First-principles data

Sc2ZnGa (Fm-3m), (110) surface, 9.3 Å film by WC (remark: doubtful: it includes the strain energy of another functional's geometry) → surface energy 1.62 J/m²
WGe₂/Ge (111) by r²SCAN → interface energy 1.18 J/m²
Zn₂K₂RbF₇ (No. 139) by r²SCAN → energy of formation -2.85 eV per atom
W₂Y₂O₉ (No. 14) by r2SCAN shifted to the HSE06 gap → refractive index at long wavelengths 2.16, electronic permittivity 4.67, refractive index at 589 nm 2.22, birefringence at long wavelengths 0.103, birefringence at 589 nm 0.120, Abbe number 28
HgLiRbTe₂ (No. 119), cell parameters taken from CsLiHgTe₂ by PBEsol → elastic constant C33 25.00 GPa, elastic constant C44 5.29 GPa, Poisson's ratio (Hill average) 0.279, longitudinal speed of sound in a polycrystal 2.212 km/s, transverse speed of sound in a polycrystal 1.224 km/s, elastic Debye temperature 127.1 K
Ga₈Mn₃Hf (No. 156), at p = 1.5 GPa by r²SCAN → net moment 0.92 μB per atom
Cs₂O₂ (No. 71), cesium-site vacancy (V_Cs), under the most favorable growth conditions for the defect by r2SCAN+rVV10 with HSE06 band edges (remark: further charges may be stable) → formation energy with Fermi level in mid gap 0.42 eV
CuZn (110) in contact with Nb₂C (0001) by r2SCAN+rVV10 → work of separation 3.94 J/m², work of adhesion (at most twice the metal's surface energy) 3.23 J/m², contact angle 0 degrees, spacing 2.24 Å
ordered K₁.₅Na₀.₅RhO₃ (No. 12) by r²SCAN → plasma frequency 0.43 eV, rms Fermi velocity 1.81 ×10⁵ m/s, resistivity times mean free path 541 ×10⁻¹⁶ Ω m², lowest plasma frequency 0.01 eV, highest plasma frequency 0.53 eV, resistivity times mean free path along best axis 352 ×10⁻¹⁶ Ω m²
In₄CuSbS₈ (No. 160) by r²SCAN → band centre from the Fermi level (filled shells, Sb 5s) -7.93 eV, electrons per atom (filled shells, Sb 5p) 2.2, electrons per atom (filled shells, S 3p) 4.7, band centre from the Fermi level (filled shells, S 3p) -3.45 eV
NdIBr2 (C2/m) by r2SCAN+rVV10 (remark: 4f levels left out) → energy above hull 72 meV/atom, density 4.42 g/cm³, formation energy with spin-orbit coupling -1.921 eV/atom
Fe₂MoTa₃ (No. 123) by r²SCAN → largest spin moment within a sphere 1.60 μB